Calculated properties

1. ordered Mg0.125Cd0.875Te (F-43m, cubic): r2SCAN+SOC intrinsic S at T = 600 K (DOS scattering model) -961 uV/K, intrinsic S at T = 900 K (DOS scattering model) -639 uV/K